Calculated properties

Formula & Symmetry & Theory & Remark & Result \\
\hline
AsRhF₆ & No. 148 & MS-PBEl & - & volume of the unit cell (hexagonal axes) 344.0 Å³; number of atoms in the cell 24 \\
silicon diselenide & No. 20 & r2SCAN+D4 & - & volume of the unit cell 672.6 Å³; number of formula units Z 8 \\
calcite-type nickel carbonate & - & MS2 & - & volume of the unit cell (hexagonal axes, Z = 6) 267.6 Å³ \\
Pd₃Ni₅ & No. 123 & r²SCAN & - & volume of the unit cell (8 atoms) 98.80 Å³ \\
K2SnBrClI4 & I4mm & GGA-PBE & - & volume of the unit cell 741.5 Å³; number of atoms in the cell 18 \\
ZnHfSc₂N & No. 123 & GGA-PBEsol & - & volume of the unit cell 81.65 Å³; number of formula units Z 1 \\
ScTiSi & P4/nmm & r2SCAN+SOC & - & volume of the unit cell (Z = 2) 108.7 Å³; volume per atom 18.12 Å³ \\
chromium antimonate & No. 63 & GGA-PBEsol & not the ground state & volume of the unit cell (Z = 4) 288.4 Å³ \\
argon & No. 166 & PET-OMAD-S+D3(BJ) (machine-learned potential) & - & volume of the unit cell (hexagonal axes) 349.9 Å³; number of atoms in the cell 9; volume per atom 38.88 Å³ \\
β-Zn2P2O7 & C2/m & HSE & - & volume of the unit cell (22 atoms) 239.1 Å³ \\
SnZn₂ON₂ & No. 36 & r²SCAN & - & volume of the unit cell 310.1 Å³; number of formula units Z 4; volume per atom 12.92 Å³ \\
LaSr₂O₃ & No. 129 & r²SCAN & - & volume of the unit cell (48 atoms) 822.2 Å³ \\
HfWSe2Te2 & P-6m2 & LDA & doubtful: it relaxed to a cell whose proportions differ from the given one's by over 8% & volume of the unit cell 135.1 Å³; number of formula units Z 1 \\
Rh₉Zr₂Sc₅Y₄B₁₆ & No. 191 & r²SCAN & - & volume of the unit cell (36 atoms) 455.8 Å³ \\
LiSbS₂ & No. 15 & r²SCAN & - & volume of the unit cell 345.3 Å³; number of formula units Z 4; volume per atom 21.58 Å³ \\
cubic sodium tungstate & - & r²SCAN & - & volume of the unit cell (Z = 8) 751.0 Å³; volume per atom 13.41 Å³ \\